{"compound": "orthorhombic La₆MgSi₂", "space_group": "Immm, #71", "method": "r2SCAN", "E_hull [meV per atom]": 27, "atomization energy per atom [eV per atom]": 4.25, "density of states at the Fermi energy [per eV per atom]": 0.81, "Sommerfeld parameter γ from the bare DOS at E_F [mJ/(mol K²)]": 17.19, "calculated density [g/cm³]": 5.25}
{"compound": "hexagonal ZrAuZn", "space_group": "P6₃/mmc, #194", "method": "r2SCAN", "E_hull [meV per atom]": 0.0, "atomization energy per atom [eV per atom]": 4.06, "density of states at the Fermi energy [per eV per atom]": 0.46, "Sommerfeld parameter γ from the bare DOS at E_F [mJ/(mol K²)]": 3.21, "calculated density [g/cm³]": 11.17, "formation enthalpy with spin-orbit coupling [eV per atom]": -0.566}
{"compound": "tetragonal Ca₂Pt₄InSi₃", "space_group": "P4̄m2, #115", "method": "r2SCAN", "E_hull [meV per atom]": 52, "atomization energy per atom [eV per atom]": 5.26, "density of states at the Fermi energy [per eV per atom]": 0.44, "Sommerfeld parameter γ from the bare DOS at E_F [mJ/(mol K²)]": 10.4, "calculated density [g/cm³]": 9.53, "formation enthalpy with spin-orbit coupling [eV per atom]": -0.914}
{"compound": "cubic Ba₃SrSb₃", "space_group": "P2₁3, #198", "method": "r2SCAN+rVV10", "E_hull [meV per atom]": 44, "atomization energy per atom [eV per atom]": 3.69, "density of states at the Fermi energy [per eV per atom]": 1.02, "Sommerfeld parameter γ from the bare DOS at E_F [mJ/(mol K²)]": 16.87, "calculated density [g/cm³]": 5.22, "formation enthalpy with spin-orbit coupling [eV per atom]": -1.269}
{"compound": "orthorhombic Fe₃Rh₂Ir₃", "space_group": "Pmmm, #47", "method": "r2SCAN", "E_hull [meV per atom]": 64, "atomization energy per atom [eV per atom]": 5.89, "density of states at the Fermi energy [per eV per atom]": 0.90, "Sommerfeld parameter γ from the bare DOS at E_F [mJ/(mol K²)]": 17.04, "calculated density [g/cm³]": 14.71, "formation enthalpy with spin-orbit coupling [eV per atom]": -0.116}
{"compound": "triclinic Tl₂FeF₆", "space_group": "P1̄, #2", "method": "r2SCAN+U", "E_hull [meV per atom]": 105, "density of states at the Fermi energy [per eV per atom]": 0.16, "Sommerfeld parameter γ from the bare DOS at E_F [mJ/(mol K²)]": 3.51, "calculated density [g/cm³]": 6.83, "formation enthalpy with spin-orbit coupling [eV per atom]": -2.169}
{"compound": "hexagonal CaScMg₆", "space_group": "P6̄m2, #187", "method": "r2SCAN", "E_hull [meV per atom]": 41, "atomization energy per atom [eV per atom]": 2.07, "density of states at the Fermi energy [per eV per atom]": 0.71, "Sommerfeld parameter γ from the bare DOS at E_F [mJ/(mol K²)]": 13.44, "calculated density [g/cm³]": 1.95}
{"compound": "monoclinic RuPdSb₆", "space_group": "C2/m, #12", "method": "r2SCAN+rVV10", "E_hull [meV per atom]": 0.0, "atomization energy per atom [eV per atom]": 3.77, "density of states at the Fermi energy [per eV per atom]": 0.014, "Sommerfeld parameter γ from the bare DOS at E_F [mJ/(mol K²)]": 0.24, "calculated density [g/cm³]": 7.67, "formation enthalpy with spin-orbit coupling [eV per atom]": -0.273}
{"compound": "hexagonal Ba₃YIr₂O₉", "method": "r2SCAN", "E_hull [meV per atom]": 0.0, "atomization energy per atom [eV per atom]": 5.71, "density of states at the Fermi energy [per eV per atom]": 0.29, "Sommerfeld parameter γ from the bare DOS at E_F [mJ/(mol K²)]": 10.1, "calculated density [g/cm³]": 7.84, "formation enthalpy with spin-orbit coupling [eV per atom]": -2.384}
{"compound": "rhombohedral SrPtZnAl", "space_group": "R3m, #160", "method": "r2SCAN", "E_hull [meV per atom]": 7, "atomization energy per atom [eV per atom]": 3.90, "density of states at the Fermi energy [per eV per atom]": 0.36, "Sommerfeld parameter γ from the bare DOS at E_F [mJ/(mol K²)]": 3.40, "calculated density [g/cm³]": 6.83, "formation enthalpy with spin-orbit coupling [eV per atom]": -0.755}
{"compound": "orthorhombic Pd₆Cu₂Ga", "space_group": "Fmmm, #69", "method": "r2SCAN", "E_hull [meV per atom]": 0.0, "atomization energy per atom [eV per atom]": 4.21, "density of states at the Fermi energy [per eV per atom]": 0.43, "Sommerfeld parameter γ from the bare DOS at E_F [mJ/(mol K²)]": 9.00, "calculated density [g/cm³]": 11}
{"compound": "hexagonal CaRh₄Ga₆", "space_group": "P6̄m2, #187", "method": "r2SCAN", "E_hull [meV per atom]": 89, "atomization energy per atom [eV per atom]": 4.33, "density of states at the Fermi energy [per eV per atom]": 0.33, "Sommerfeld parameter γ from the bare DOS at E_F [mJ/(mol K²)]": 8.5, "calculated density [g/cm³]": 8.08}
{"compound": "tetragonal TiGa₂Al", "space_group": "I4/mmm, #139", "method": "r2SCAN", "E_hull [meV per atom]": 48, "atomization energy per atom [eV per atom]": 3.88, "density of states at the Fermi energy [per eV per atom]": 0.36, "Sommerfeld parameter γ from the bare DOS at E_F [mJ/(mol K²)]": 3.40, "calculated density [g/cm³]": 5.81}
{"compound": "orthorhombic MnPd₁₄Ge", "space_group": "Amm2, #38", "method": "r2SCAN", "E_hull [meV per atom]": 55, "atomization energy per atom [eV per atom]": 4.19, "density of states at the Fermi energy [per eV per atom]": 1.23, "Sommerfeld parameter γ from the bare DOS at E_F [mJ/(mol K²)]": 46.6, "calculated density [g/cm³]": 11.26}
{"compound": "monoclinic SrMg₃Rh", "space_group": "P2₁/m, #11", "method": "r2SCAN", "E_hull [meV per atom]": 84, "atomization energy per atom [eV per atom]": 2.68, "density of states at the Fermi energy [per eV per atom]": 0.52, "Sommerfeld parameter γ from the bare DOS at E_F [mJ/(mol K²)]": 6.10, "calculated density [g/cm³]": 3.58}
{"compound": "hexagonal HfNi₅", "space_group": "P6/mmm, #191", "method": "r2SCAN", "E_hull [meV per atom]": 68, "atomization energy per atom [eV per atom]": 5.20, "density of states at the Fermi energy [per eV per atom]": 0.78, "Sommerfeld parameter γ from the bare DOS at E_F [mJ/(mol K²)]": 11.10, "calculated density [g/cm³]": 10.57, "formation enthalpy with spin-orbit coupling [eV per atom]": -0.266}